DFT results

* C₄H₁₂AgNS₅ (space group Cc, monoclinic): r2SCAN and r2SCAN+rVV10 (remark: signs depend on the cell's orientation) electrons' part of the Pockels coefficient (r33) -2.14 pm/V, electrons' part of the Pockels coefficient (r31) 1.90 pm/V, electrons' part of the Pockels coefficient (r53) 2.15 pm/V, electrons' part of the Pockels coefficient (r11) 1.24 pm/V, electrons' part of the Pockels coefficient (r23) 0.61 pm/V, electrons' part of the Pockels coefficient (r21) 0.82 pm/V
* Ta₃O₆N (space group Cm, monoclinic), p-type conduction: HSE06 + SOC highest power factor over relaxation time (300 K) 6.7 ×10¹⁰ W/(m K² s), highest power factor over relaxation time (600 K) 7.4 ×10¹⁰ W/(m K² s), highest power factor over relaxation time (900 K) 8.0 ×10¹⁰ W/(m K² s)